Crystal	Space group	System	Theory	Remark	Result	experiment
Ag5CuMg6	Cmmm, no. 65	-	DFT (r2SCAN)	-	volume 18 A^3/atom	-
TiAg2	P6/mmm	(10-11) surface, 4.5 Å film	DFT (PBEsol)	-	electronic DOS in a window of about ±0.2 eV centered on the Fermi energy 1.098 states/eV per atom	-
InGe2SbTe5	P3m1	-	r²SCAN+rVV10	-	colour parameter L* 81; a* 1; CIELAB yellow-blue coordinate b* -4; CIELAB chroma C* 4	-
a-Zr–Si–O (16.7 at.% Zr, 16.7 at.% Si and 66.7 at.% O)	-	C-for-O substitution (CO), ⟨…⟩ over sites	hybrid DFT (HSE06)	this method missed its lab check; a learned potential made the glass; only 1 of 6 sites gave a value	E_t − E_V, vertical transition 0 → -1 5.17 eV; vertical charge transition level below the CBM, charge 0 to -1 0.51 eV	-
Cl6LiNa2Pu	R3, no. 146	-	r²SCAN+rVV10	-	volume 25 A^3/atom	-
Cu2GaInTe4	I-4, no. 82	hole carriers	HSE06 + SOC	-	thermopower at 300 K for a doping level of 1e+18 cm⁻³ 427 μV/K; thermopower at 300 K for a doping level of 1e+19 cm⁻³ 238 μV/K; thermopower at 300 K for a doping level of 1e+20 cm⁻³ 88 μV/K; thermopower at 300 K for a doping level of 1e+21 cm⁻³ 28 μV/K	-
Sb3Si3Ti10	P-62m, no. 189	-	DFT (r2SCAN)	-	titanium 3d density of states at the Fermi energy per eV per titanium atom 1.09; silicon 3p density of states at the Fermi energy per eV per silicon atom 0.069; antimony 5s density of states at the Fermi energy per eV per antimony atom 0.008; antimony 5p density of states at the Fermi energy per eV per antimony atom 0.057	-
BiPt2Te	P-6m2, no. 187	-	DFT (r2SCAN)	-	compression modulus 123 GPa	-
KSH	P21/m	(001) surface	DFT (r2SCAN)	-	surface energy per unit area 0.1 J/m^2	-
Cu2S4SnZn	I-4, no. 82	S-site vacancy (VS), in the growth regime where the defect forms most readily	r²SCAN with HSE06 band edges	further charges may be stable	defect formation energy at mid-gap 1.12 eV	-
FeSc2S4	Fd-3m	-	DFT (r2SCAN)	-	principal component of the electric field gradient at the sulfur site 3.55 ×10²¹ V/m²; EFG asymmetry parameter η at the S site 0.18; S NQCC (absolute value) 5.96 MHz; highest pure quadrupole resonance frequency of sulfur 3.00 MHz	-
InOSc3	Pmmm, no. 47	-	DFT (r2SCAN)	-	elastic tensor component C44 75.9 GPa; elastic tensor component C55 13.6 GPa; elastic tensor component C66 75.4 GPa	-
HgMg3Se4	Pmn21, no. 31	-	r²SCAN+rVV10	-	formation energy -1.1 eV per atom	-
ThNiSi	I41md	-	DFT (r2SCAN)	-	ρ(300 K) 79 uOhm cm	-
WN/GaN (10-10) stack	-	-	r²SCAN with HSE06 band edges	this method failed its lab check	E_c − E_F at the interface 0.71 eV; E_F − E_v at the interface 2.44 eV	-
Hf3SnC	Cmcm	-	DFT (r2SCAN)	-	smallest principal value of the phonon-limited resistivity tensor at 300 K 16.32 uOhm cm	-
BiNiO6Ta	P42nm, no. 102	-	r²SCAN+U	-	root-mean-square displacement of Bi along one axis at 0 K 0.027 angstrom; root-mean-square displacement of Ni along one axis at 0 K 0.039 angstrom; root-mean-square displacement of Ta along one axis at 0 K 0.028 angstrom; root-mean-square displacement of O along one axis at 0 K 0.055 angstrom	-
SrTaNO2	Ima2	-3% biaxial strain in the (001) plane	SCAN+rVV10	-	computed VBM–CBM gap 1.2 eV	unstrained SrTaNO2 (perovskite, I4/mcm): band gap = 2.2 eV
Si0.875Ge0.0625Sn0.0625/Si0.3125Ge0.6875 on Si0.5Ge0.5(001)	-	-	HSE06 + SOC	-	valence-band offset (Si0.875Ge0.0625Sn0.0625 minus Si0.3125Ge0.6875) -0.371 eV; computed bandgap of Si0.875Ge0.0625Sn0.0625 0.894 eV; computed bandgap of Si0.3125Ge0.6875 0.892 eV	-
CaCuIr	Imma, no. 74	-	DFT (r2SCAN)	-	electronic DOS in a window of about ±0.2 eV centered on the Fermi energy 0.749 states/eV per atom; Drude plasma energy ħω_p averaged over directions 3.675 eV; (ρλ)_avg over directions 13.85 10⁻¹⁶ Ω m²	-
substitutional Pt on the Au site at the Au(001)/GaAs(001) interface	-	1.56×10¹⁴ atoms/cm²	DFT (r2SCAN)	an idealized interface; this method failed its lab check on Si and Ge	energy of segregation from the gold interior to the interface -0.34 eV; electron Schottky barrier height shift, doped minus undoped 0.03 eV	-
Ba6Ni25S27	Pm-3m, no. 221	-	DFT (r2SCAN)	-	compression modulus 67 GPa	-
O15Pb5Ti2Zr3	Cm, no. 8	-	G0W0 with spin-orbit coupling	-	computed VBM–CBM gap 4.0 eV	-
GaSiAsSe	P3m1	-	r²SCAN+rVV10	-	vibrational contribution to the free energy at 50 K 38 meV atom⁻¹; vibrational contribution to the free energy at 100 K 35 meV atom⁻¹; vibrational contribution to the free energy at 200 K 17 meV atom⁻¹; vibrational contribution to the free energy at 298 K -10 meV atom⁻¹; vibrational contribution to the free energy at 600 K -135 meV atom⁻¹; vibrational contribution to the free energy at 1000 K -359 meV atom⁻¹	-